First-principles data

| Formula | Symmetry | Method | Remark | Result |
|---|---|---|---|---|
| CaCrF4 | I4/mcm | r²SCAN+U | - | magnetic moment per formula unit 4.00 μB |
| Co2NiB | Pnma | PBE | - | total magnetic moment 2.6 μB/formula unit |
| Nd2NiO4 | I4/mmm | PBEsol | other calculations of this phase find no net moment | magnetic moment 5.27 μB per formula unit |
| KMgPO4·6H2O | Pmn21 | r2SCAN | - | net magnetic moment 0.00 μB per formula unit |
| beta-CuB4O7 | - | r²SCAN+U | - | magnetic moment 0.00 μB/formula unit |
| LaYAs | I4/mmm | r²SCAN+rVV10 | - | total spin moment 0.5 μB per formula unit |
| Sr2Hf3O8 | C2/m | r2SCAN | - | magnetic moment per formula unit 0.00 μB |
| PdS2O7 | Cmcm | r²SCAN+rVV10 | - | total spin moment 0.00 μB per formula unit |
| SrRe2O8 | I4/m | PBE | - | net magnetic moment 0.00 μB per formula unit |
| LaSc2Ge3 | P21 | r2SCAN | - | total spin moment 0.00 μB per formula unit |
| Cs2LiVO4 | Cmc21 | r²SCAN+rVV10 | - | total magnetic moment 0.00 μB/formula unit |
| VPtSe2Te2 | Pm | LDA | another spin order may be lower | magnetic moment per formula unit 0.87 μB |
| CrB-type YSi | - | r2SCAN | - | magnetic moment per formula unit 0.00 μB |
| Ti3IrCo2 | P-3m1 | r2SCAN | - | total magnetic moment 2.64 μB per formula unit |
| Cu2GaAlTe4 | I-4 | r2SCAN | - | magnetic moment per formula unit 0.00 μB |
| Ba2TbNbO6 | I4/m | PBEsol | other calculations of this phase find no net moment | magnetic moment 6.0 μB per formula unit |
| RbMo2Br7 | C2 | r²SCAN+rVV10 | - | magnetic moment 6.0 μB per formula unit |
| SrPd2Si2 | I4/mmm | PBE | - | magnetic moment per formula unit 0.00 μB |
| VOF2·H2O | Pc | r²SCAN+rVV10 | - | net moment 0.00 μB/formula unit |
| FeCo2Pt5Ni2 | P2/m | LDA (VWN) | another spin order may be lower | total magnetic moment 9.50 μB/formula unit |
| alpha-Li2IrO3 | - | r²SCANh | - | magnetic moment per formula unit 0.00 μB |
| ZrN | P63/mmc | PBEsol | - | total spin moment per formula unit 0.00 μB |
| SrTi(PO4)2 | C2/c | r2SCAN | - | total spin moment 0.00 μB per formula unit |
| szomolnokite (FeSO4·H2O) | C2/c | rVV10 | in its own antiferromagnetic order | total spin moment 0.00 μB/formula unit |
| MnFeAl2 | I-4m2 | PBEsol | - | total magnetic moment per formula unit 4.52 μB |
| InCdTiCl6 | P312 | PBEsol | another spin order may be lower | total magnetic moment per formula unit 1.00 μB |
| Cr3Rh13 | Amm2 | r2SCAN | doubtful; other calculations of this phase find no net moment | net magnetic moment per formula unit 4.42 μB |
| Sc2AuAl3 | Pmm2 | r²SCAN+rVV10 | - | total magnetic moment per formula unit 0.00 μB |
| Cs2NiO2 | I4/mmm | BEEF-vdW | other calculations of this phase find no net moment | total spin moment 2.0 μB/formula unit |
| La2NiO4 | Cmce | r2SCAN | - | magnetic moment 0.00 μB/formula unit |
| LiAsSe2 | Pca21 | r2SCAN | - | total magnetic moment 0.00 μB per formula unit |
| Th2GeON | I-4m2 | r2SCAN | - | total spin moment per formula unit 0.00 μB |